Simulation summary

orthorhombic BiSc2OsO8 in Cmmm; DFT-r2SCAN; energy above the convex hull 56 meV/atom; cohesion energy 5.66 eV atom⁻¹; density 6.92 g/cm3; energy of formation including the spin-orbit interaction -2.194 eV atom⁻¹
tetragonal MgCdZn2Se4 in I-42m, at T = 300 K; r2SCAN+rVV10; lattice thermal conductivity along the a axis 7.2 W/mK; lattice thermal conductivity along the b axis 7.2 W/mK; lattice thermal conductivity along [001] 6.6 W/mK
delafossite AgAlO2 in R-3m, (01-12) surface, slab: large; the study of adsorption in HSE06 (starting from r2SCAN+rVV10's structures); ΔE_ads(CO) at the HSE06 level -0.19 eV
tetragonal Cr2Pt9Au in P4/mmm; DFT-r2SCAN; 3d orbital population per Cr atom (occupied states) 4.9; occupied Cr 3d band center relative to the Fermi level -2.23 eV; 5d orbital population per Pt atom (occupied states) 9.0; occupied Pt 5d band center relative to the Fermi level -3.47 eV; 5d orbital population per Au atom (occupied states) 9.7; occupied Au 5d band center relative to the Fermi level -4.44 eV
anti-Ruddlesden-Popper Ca4Sb2O in I4/mmm, electrons; HSE06 + SOC; maximum S²σ/τ at room temperature 2.7 ×10¹⁰ W/(m K² s); maximum S²σ/τ at 600 K 10 ×10¹⁰ W/(m K² s); maximum S²σ/τ at 900 K 23 ×10¹⁰ W/(m K² s)
rhombohedral AgPd2Rh3Se8 in R3m; DFT-r2SCAN; real part of the dielectric constant at a wavelength of 633 nm 7.3; imaginary part of the dielectric function at 633 nm 15
C4H6DyFO6 in C2/m, (001) surface, ending in half a plane of F over 2 H, from the bulk band edges; DFT-HSE06 (remark: 4f levels left out); E_vac − E_VBM 8.73 eV
monoclinic GaAlSSe2 in Cc; r2SCAN+rVV10; electron band mass 0.27 m_e
inverse spinel NiFe2O4 in Imma, at 600 K; r2SCAN+U; lattice thermal conductivity along the a axis 13 W/mK; lattice thermal conductivity along the b axis 13 W/mK; lattice thermal conductivity along [001] 12 W/mK
hexagonal Zr3AuAl3Si2 in P-62m; PET-OMat-S (machine-learned potential); bulk elastic modulus 124 GPa
SrGa2Se4 in Cccm; r2SCAN+rVV10; specific heat (300 K) 0.309 J/(g K)
hexagonal Y6PdBi2 in P-62m; r2SCAN+rVV10; logarithmic volume derivative of the magnetic moment 0.35; bulk modulus (K) 63.1 GPa
hexagonal Ta4MoS8 in P63/mmc; DFT-HSE06; theoretical Eg 0.00 eV
trigonal Li2PuBr6 in P-31m; r2SCAN+rVV10 shifted to the HSE06 gap; zero-frequency electronic refractive index 1.96; electronic dielectric constant 3.85; index of refraction at 589 nm 2.09; birefringence Δn at long wavelengths 0.092; optical anisotropy Δn (589 nm) 0.171; direct optical absorption onset E_onset at 1 μm⁻¹ 2.25 eV
rhombohedral Cs3EuF6 in R-3m; DFT-r2SCAN; first-neighbor distance r(Eu–F) 2.23 Å; first-neighbor distance r(Cs–F) 2.92 Å
orthorhombic NaCuHfSeS2 in Cmcm; r2SCAN + SOC; VB spin splitting 0.00 meV; VB spin-splitting coefficient α 0.00 eV Å; magnitude of the conduction-band spin splitting 0.00 meV; conduction band spin splitting parameter αc 0.00 eV Å
SrSb2F12 in P-1, O on F's site, site 2i at 0.44 0.79 0.09; r2SCAN+rVV10 with HSE06 band edges; number of unpaired electrons in the +2 charge state 1; number of unpaired electrons in the +1 charge state 0.00; number of unpaired electrons in the 0 charge state 1; number of unpaired electrons in the -1 charge state 0.00
CaSiN2 in I-42d; DFT-HSE06; heat of formation -1.33 eV atom⁻¹
Pt3Si2 in Cmcm; DFT-r2SCAN; ε2^inter(0.5 eV) 31; ε2^inter(0.75 eV) 19; ε2^inter(1 eV) 18; ε2^inter(1.25 eV) 21; ε2^inter(1.5 eV) 20; ε2^inter(2 eV) 16
triclinic CuV2O6 in P-1; r2SCAN+DMFT at 600 K; percentage of magnetic-ion-derived states at the poorer edge of the DMFT gap Eg, reported as 0 if Eg is zero or set by a wide band 21 %
monoclinic AgMo6Te6 in C2/m; r2SCAN+rVV10; G 18 GPa; Young modulus 46 GPa
hexagonal Mn(OH)Br in P63mc; r2SCAN+U+rVV10; n-type DOS effective mass 0.36 m_e; conduction-band effective DOS at room temperature 5.4e+18 per cm³; energy offset of the next same-spin conduction band 1.35 eV; hole mass 2.1 m_e; valence band DOS mass 4.8 m_e; effective density of states at the valence band edge at room temperature 2.6e+20 per cm³
Zr2O(AsO4)2 in C2/m, holes; r2SCAN + SOC; Seebeck coefficient S at T = 600 K and doping concentration 1e+18 cm⁻³ 779 μV K⁻¹; Seebeck coefficient S at T = 600 K and doping concentration 1e+19 cm⁻³ 580 μV K⁻¹; Seebeck coefficient S at T = 600 K and doping concentration 1e+20 cm⁻³ 383 μV K⁻¹; Seebeck coefficient S at T = 600 K and doping concentration 1e+21 cm⁻³ 189 μV K⁻¹
orthorhombic SrRh2Ga2 in Fddd, holes; HSE06 + SOC; Seebeck coefficient S at T = 600 K and doping concentration 1e+18 cm⁻³ -66 μV K⁻¹; Seebeck coefficient S at T = 600 K and doping concentration 1e+19 cm⁻³ -21 μV K⁻¹; Seebeck coefficient S at T = 600 K and doping concentration 1e+20 cm⁻³ 169 μV K⁻¹; Seebeck coefficient S at T = 600 K and doping concentration 1e+21 cm⁻³ 118 μV K⁻¹
tetragonal V4CrPt5 in P4/mmm; DFT-r2SCAN; G 134 GPa; Young modulus 333 GPa; Poisson ratio (ν) 0.24; density 14.4 g/cm3; bulk modulus (K) 217 GPa; universal elastic anisotropy (AU) 0.80
orthorhombic In5GaSb6 in C222; DFT-r2SCAN; V/N 34.1 A^3/atom
Sr4B2O6BrCl in P3m1, on the lattice of Ba4B2O6BrCl; DFT-r2SCAN; low-frequency dielectric constant 13.9
CrMn3Te8 in R-3m; N12-SX; highest spin magnetic moment among all atomic sites 3.181 Bohr magnetons
monoclinic Ca2Ir2In in C2/c; DFT-r2SCAN; plasma energy ħω_p 2.66 eV; rms Fermi velocity ⟨v_F²⟩^(1/2) 3.31 ×10⁵ m/s; ρλ 25.6 ×10⁻¹⁶ Ω m²; smallest intraband plasma frequency 2.15 eV; largest principal plasma frequency 3.16 eV; best-axis ρλ 20.0 ×10⁻¹⁶ Ω m²
SrZr2F10 in C2/c, holes; HSE06 + SOC (remark: The holes are so heavy that they may hop rather than move in bands, which the calculation assumes); Seebeck coefficient S at room temperature and doping concentration 1e+18 cm⁻³ 751 μV K⁻¹; Seebeck coefficient S at room temperature and doping concentration 1e+19 cm⁻³ 552 μV K⁻¹; Seebeck coefficient S at room temperature and doping concentration 1e+20 cm⁻³ 355 μV K⁻¹; Seebeck coefficient S at room temperature and doping concentration 1e+21 cm⁻³ 162 μV K⁻¹
NZP-type RbZr2(AsO4)3; DFT-HSE06; theoretical minimum direct band gap 6.47 eV; theoretical energy gap including spin-orbit interaction 6.47 eV
triclinic BaCa(O2)2 in P-1; DFT-r2SCAN; elastic modulus c11 122 GPa; elastic modulus c12 58.7 GPa; elastic modulus c13 61.6 GPa; elastic modulus c22 124 GPa; elastic modulus c23 53.8 GPa; elastic modulus c33 148 GPa